Simulation summary

crystal, space group, system, functional, r²SCAN-calculated harmonic lattice heat capacity Cv at 298 K [J/(mol K)]
TiMoPt₂, "Cmcm, #63", -, "r2SCAN, harmonic, at constant volume", 94.0
Pd₅Cd₂Tl, "I4/mmm, #139", -, "r2SCAN, harmonic, at constant volume", 193.6
Mg₂Ge₃O₈, "C2/m, #12", -, "r2SCAN, harmonic, at constant volume", 228
Zr₄BN₂, "C2/m, #12", -, "r2SCAN, harmonic, at constant volume", 140.7
Cu2ZnSnSe2S2, Fmm2, -, "r2SCAN, harmonic, at constant volume", 186.4
InSn₂Te₃, "P3̄m1, #164", -, "r2SCAN+rVV10, harmonic, at constant volume", 147.6
Ca₂Ga₂S₅, "Pbca, #61", -, "r2SCAN, harmonic, at constant volume", 203.4
RbZr₂SeS₃, "Cmcm, #63", -, "r2SCAN+rVV10, harmonic, at constant volume", 162.4
PtAs, "P3̄m1, #164", -, "r2SCAN, harmonic, at constant volume", 47.2
MgHf₃N₄, "Pm3̄m, #221", -, "r2SCAN, harmonic, at constant volume", 153.6
Lu₂UO₆, "Immm, #71", -, "r2SCAN, harmonic, at constant volume", 177.3
Zn₂GeSiP₄, "I4̄, #82", -, "r2SCAN, harmonic, at constant volume", 170.4
Ag3CuI4, P-43m, element: Ag, "r2SCAN+rVV10, harmonic, at constant volume", 196.0
NF3, P213, -, "r2SCAN+rVV10, harmonic, at constant volume", 70.4
Ti₄CN, "Imma, #74", -, "r2SCAN, harmonic, at constant volume", 114.6
RbV₄O₁₀, "C2/m, #12", -, "r2SCAN, harmonic, at constant volume", 280